{"compound": "TlCuUTe3", "space_group": "Cmcm", "method": "r²SCAN+rVV10", "volume [Å³/atom]": 30.7}
{"compound": "BaPbFeMoO6", "space_group": "R3m", "method": "r2SCAN", "volume [Å³/atom]": 12.9}
{"compound": "intermetallic Ti6CuAlGa", "space_group": "P-6", "method": "HSE12", "volume [Å³/atom]": 16.0}
{"compound": "Cd4HgS4Te", "space_group": "Cm", "system": "ε_biax = +1.6% in the (001) plane", "method": "Stillinger-Weber (force field)", "volume [Å³/atom]": 27.0}